Computed values

formula  space group  theory  remark  e-ph resistivity at 300 K (I ∥ ab) [μΩ·cm]  c-axis ρe-ph at 300 K [μΩ·cm]  electron-phonon coupling strength λ  electronic MFP λe (T = 300 K) [nm]
N4 Ta2 Ti1 W1  P3m1  r²SCAN  doubtful  45.45  297.5  0.209  7.506